Computed values

| Formula | Symmetry | Method | Remark | Result |
|---|---|---|---|---|
| Cu4SrP3 | P4/mmm | r2SCAN | - | theoretical density 5.88 g/cm³; formation energy with respect to competing phases 9 meV atom⁻¹; crystal binding energy relative to isolated atoms 3.90 eV/atom; DOS(EF) 0.28 per eV per atom |
| RuLu2 | I4/mmm | r2SCAN | - | theoretical density 10.94 g/cm³; crystal binding energy relative to isolated atoms 5.42 eV/atom; DOS(EF) 0.375 per eV per atom |
| InScO | R-3m | r2SCAN | - | theoretical density 5.52 g/cm³ |
| amorphous Si59Ta36Sr5 oxynitride with 22% N | - | a learned potential | - | mass per unit volume 4.489 g/cm³; number density n 68.041 atoms/nm³; mean cation coordination number 4.554 |
| AlPt2Ba2 | R-3m | r²SCAN+rVV10 | elastically unstable | theoretical density 7.25 g/cm³ |
| TlSrBaRbI6 | R3 | HSE06 | - | theoretical density 4.055 g/cm³; mean nearest-neighbour (NN) spacing 3.373 Å; cell length a 8.897 Å; c lattice constant 22.87 Å; average nearest-neighbor distance around Ba (CN = 6) 3.447 Å; average nearest-neighbor distance around Sr (CN = 6) 3.303 Å |
| Ti2GeWN6 | Pc | r2SCAN | - | theoretical density 5.90 g/cm³; crystal binding energy relative to isolated atoms 5.95 eV/atom; DOS(EF) 0.13 per eV per atom |
| Ag2BaSiTeS3 | Cm | r²SCAN+rVV10 | - | theoretical density 5.06 g/cm³ |
| PdY2Se | R-3m | r²SCAN+rVV10 | - | theoretical density 6.26 g/cm³; formation energy with respect to competing phases 93 meV atom⁻¹; crystal binding energy relative to isolated atoms 5.35 eV/atom; DOS(EF) 0.68 per eV per atom |
| barium ruthenium trioxide (BaRuO3) | P3m1 | r2SCAN | elastically unstable | theoretical density 6.50 g/cm³ |
| Al2AgLiSe4 | I-4 | r2SCAN | - | theoretical density 4.21 g/cm³; formation energy with respect to competing phases -2 meV atom⁻¹; crystal binding energy relative to isolated atoms 3.73 eV/atom |
| GaMoO2 | P2/c | r²SCAN+U | - | theoretical density 6.14 g/cm³ |
| Al3CuCe | I4mm | r2SCAN | - | theoretical density 4.98 g/cm³ |
| Sr4Se3 | R-3m | PBEsol | - | theoretical density 4.16 g/cm³; formation energy with respect to competing phases 42 meV atom⁻¹; DOS(EF) 0.32 per eV per atom |
| Os2ReTiZrSc | P4mm | r2SCAN | - | theoretical density 12.70 g/cm³; formation energy with respect to competing phases 160 meV atom⁻¹; crystal binding energy relative to isolated atoms 6.74 eV/atom; DOS(EF) 0.77 per eV per atom |
| SnAlTi6 | P-6m2 | r2SCAN | - | theoretical density 5.21 g/cm³; formation energy with respect to competing phases 21 meV atom⁻¹; crystal binding energy relative to isolated atoms 4.67 eV/atom; DOS(EF) 0.67 per eV per atom |